Simulation summary

When tetragonal Hf2MoCu [P4/mmm] is calculated with TM, the volume of the unit cell is 68.90 Å³, the number of atoms in the cell is 4 and the volume per atom is 17.22 Å³.

We ran PET-MAD-S 1.6+D3(BJ) (machine-learned potential) on Rb2PdBr3I [Amm2] and found that its unit-cell volume is 525.4 Å³, its number of atoms in the cell is 14 and its volume per atom is 37.53 Å³.